| Compound | Space group | Case | Theory | Result |
|---|---|---|---|---|
| monoclinic K₂HfBr₄Cl₂ | #12 | - | HSE06 hybrid DFT | calculated band gap 4.4 eV |
| monoclinic La₂NiPdZn | #8 | - | HSE06 hybrid DFT | volume 22 Å³/atom |
| C14H18CoN12O8 | P-1 | - | r²SCAN+rVV10 | electron mass (at 13° from [01−1]) 9.2 m_e; electron mass (at 9° from [011]) 27 m_e |
| monoclinic K₂RuCl₂F₄ | #12 | - | r2SCAN meta-GGA | nearest neighbours (Ru–F) 1.92 Å; nearest neighbours (Ru–Cl) 2.35 Å; nearest neighbours (K–F) 2.65 Å |
| rhombohedral Na₂MnGeF₆ | #146 | - | r²SCAN+U | bulk over shear modulus 3.54; longitudinal sound speed 4.46 km/s; transverse sound speed 2.02 km/s; mean sound speed 2.28 km/s; Debye temperature 284 K; minimum lattice thermal conductivity 0.83 W/(m K) |
| monoclinic C₁₄H₁₁Br₂N | #4 | - | r²SCAN+rVV10 | shear modulus 4.3 GPa; Young's modulus 11.5 GPa; Poisson ratio 0.34; density 1.98 g/cm³; hydrostatic bulk modulus 11.1 GPa; universal anisotropy index 1.9 |
| trigonal KNaCeCl₆ | #163 | - | r²SCAN + SOC | valence spin splitting 0.00 meV; valence spin splitting coefficient α 0.00 eV Å; conduction spin splitting 0.00 meV; conduction spin splitting coefficient α 0.00 eV Å |
| monoclinic Zn₃Sn₄GeO₈ | #6 | pressure: 3 GPa | rev-vdW-DF2 | volume 15 Å³/atom |